According to r²SCAN+U, dicobalt chloride trihydroxide in C2/m has a bulk-to-shear modulus ratio of 2.36, a longitudinal sound velocity of 5.21 km s⁻¹, a sound velocity vT (shear mode) of 2.71 km s⁻¹, a Debye-averaged speed of sound of 3.03 km s⁻¹, a TD of 407 K and a κ_min of 1.2 W m⁻¹ K⁻¹.
According to DFT-r2SCAN, CoRh₂Ir in I4/mmm (remark: metallic, and in good metals electrons carry most of the heat) has a bulk-to-shear modulus ratio of 1.78, a longitudinal sound velocity of 5.76 km s⁻¹, a sound velocity vT (shear mode) of 3.27 km s⁻¹, a Debye-averaged speed of sound of 3.63 km s⁻¹, a TD of 457 K and a κ_min of 1.2 W m⁻¹ K⁻¹.
According to DFT-r2SCAN, Ta₃NbW₄ in Pmmm (remark: metallic, and in good metals electrons carry most of the heat) has a bulk-to-shear modulus ratio of 3.44, a longitudinal sound velocity of 4.54 km s⁻¹, a sound velocity vT (shear mode) of 2.08 km s⁻¹, a Debye-averaged speed of sound of 2.34 km s⁻¹, a TD of 272 K and a κ_min of 0.74 W m⁻¹ K⁻¹.
At the DFT-r2SCAN level, Zr₂Pd₉Bi in P4/mmm (remark: metallic, and in good metals electrons carry most of the heat) shows a bulk-to-shear modulus ratio of 2.59, a longitudinal sound velocity of 4.68 km s⁻¹, a sound velocity vT (shear mode) of 2.37 km s⁻¹, a Debye-averaged speed of sound of 2.65 km s⁻¹, a TD of 311 K and a κ_min of 0.81 W m⁻¹ K⁻¹.
According to r²SCAN+rVV10, barium tritelluride in P4̄2₁m has a bulk-to-shear modulus ratio of 1.47, a longitudinal sound velocity of 3.01 km s⁻¹, a sound velocity vT (shear mode) of 1.80 km s⁻¹, a Debye-averaged speed of sound of 1.99 km s⁻¹, a TD of 181 K and a κ_min of 0.34 W m⁻¹ K⁻¹.
At the DFT-r2SCAN level, Nb₂Co₃Pt₄ in C2/m (remark: metallic, and in good metals electrons carry most of the heat) shows a bulk-to-shear modulus ratio of 2.38, a longitudinal sound velocity of 4.97 km s⁻¹, a sound velocity vT (shear mode) of 2.58 km s⁻¹, a Debye-averaged speed of sound of 2.89 km s⁻¹, a TD of 354 K and a κ_min of 0.95 W m⁻¹ K⁻¹.
According to DFT-r2SCAN, brannerite-type zinc metavanadate has a bulk-to-shear modulus ratio of 1.62, a longitudinal sound velocity of 5.04 km s⁻¹, a sound velocity vT (shear mode) of 2.93 km s⁻¹, a Debye-averaged speed of sound of 3.25 km s⁻¹, a TD of 433 K and a κ_min of 1.2 W m⁻¹ K⁻¹.
At the DFT-r2SCAN level, Ba₂SnGe₂ in Cmmm (remark: metallic, and in good metals electrons carry most of the heat) shows a bulk-to-shear modulus ratio of 1.49, a longitudinal sound velocity of 3.59 km s⁻¹, a sound velocity vT (shear mode) of 2.13 km s⁻¹, a Debye-averaged speed of sound of 2.36 km s⁻¹, a TD of 223 K and a κ_min of 0.44 W m⁻¹ K⁻¹.
According to DFT-r2SCAN, ScTiIr₂ in P4/mmm (remark: metallic, and in good metals electrons carry most of the heat) has a bulk-to-shear modulus ratio of 2.19, a longitudinal sound velocity of 5.06 km s⁻¹, a sound velocity vT (shear mode) of 2.70 km s⁻¹, a Debye-averaged speed of sound of 3.01 km s⁻¹, a TD of 358 K and a κ_min of 0.92 W m⁻¹ K⁻¹.
According to r²SCAN+rVV10, La₆As₃TeSe₂ in C2/m (remark: metallic, and in good metals electrons carry most of the heat) has a bulk-to-shear modulus ratio of 1.78, a longitudinal sound velocity of 4.44 km s⁻¹, a sound velocity vT (shear mode) of 2.52 km s⁻¹, a Debye-averaged speed of sound of 2.80 km s⁻¹, a TD of 269 K and a κ_min of 0.55 W m⁻¹ K⁻¹.
According to DFT-r2SCAN, CaPd₃O₆ in Cmmm has a bulk-to-shear modulus ratio of 2.72, a longitudinal sound velocity of 6.54 km s⁻¹, a sound velocity vT (shear mode) of 3.25 km s⁻¹, a Debye-averaged speed of sound of 3.65 km s⁻¹, a TD of 480 K and a κ_min of 1.4 W m⁻¹ K⁻¹.
At the DFT-r2SCAN level, Sc₅Mn in C2/m (remark: metallic, and in good metals electrons carry most of the heat) shows a bulk-to-shear modulus ratio of 1.70, a longitudinal sound velocity of 5.52 km s⁻¹, a sound velocity vT (shear mode) of 3.17 km s⁻¹, a Debye-averaged speed of sound of 3.52 km s⁻¹, a TD of 368 K and a κ_min of 0.81 W m⁻¹ K⁻¹.
At the DFT-r2SCAN level, Ni₈GaGe₂ in Immm (remark: metallic, and in good metals electrons carry most of the heat) shows a bulk-to-shear modulus ratio of 2.59, a longitudinal sound velocity of 5.67 km s⁻¹, a sound velocity vT (shear mode) of 2.86 km s⁻¹, a Debye-averaged speed of sound of 3.21 km s⁻¹, a TD of 422 K and a κ_min of 1.2 W m⁻¹ K⁻¹.
According to DFT-r2SCAN, La₂Rh₄Ge₃Sb in P4̄m2 (remark: metallic, and in good metals electrons carry most of the heat) has a bulk-to-shear modulus ratio of 2.83, a longitudinal sound velocity of 4.76 km s⁻¹, a sound velocity vT (shear mode) of 2.33 km s⁻¹, a Debye-averaged speed of sound of 2.62 km s⁻¹, a TD of 291 K and a κ_min of 0.73 W m⁻¹ K⁻¹.
At the DFT-r2SCAN level, YPt2Al3 in P6/mmm (remark: metallic, and in good metals electrons carry most of the heat) shows a bulk-to-shear modulus ratio of 2.01, a longitudinal sound velocity of 5.19 km s⁻¹, a sound velocity vT (shear mode) of 2.84 km s⁻¹, a Debye-averaged speed of sound of 3.17 km s⁻¹, a TD of 363 K and a κ_min of 0.89 W m⁻¹ K⁻¹.
According to r²SCAN+rVV10, C₂H₁₀GaN in C2/c has a bulk-to-shear modulus ratio of 1.74, a longitudinal sound velocity of 3.07 km s⁻¹, a sound velocity vT (shear mode) of 1.75 km s⁻¹, a Debye-averaged speed of sound of 1.95 km s⁻¹, a TD of 279 K and a κ_min of 0.85 W m⁻¹ K⁻¹.